First-principles data

BLYP run on ordered ZnS₀.₄Se₀.₆ (R3̄m) (remark: doubtful: it includes the strain energy of another functional's geometry) finished: heat of formation = -0.4 eV per atom
r²SCAN run on Na₅AlP₂O₈F₂ (P3̄) finished: heat of formation = -2.7 eV per atom
r2SCAN+SOC run on Cu₄Rh₂La (I4/mmm) finished: heat of formation = -0.2 eV per atom
r²SCAN run on Nb₇Ca₉O₂₄ (P1̄) finished: heat of formation = -3.1 eV per atom